formula & symmetry & method & energy above hull [meV/atom] & cohesive energy [eV/atom] & density [g/cm³] & formation energy with spin-orbit coupling [eV/atom] \\
\hline
N7 Pa3 Pu1 & Cmcm & DFT (r2SCAN) & 36 & 6.78 & 11.12 & -1.766 \\
NaLuTe2 & P-3m1 & r2SCAN+rVV10 & 10 & 4.16 & 6.23 & -1.471 \\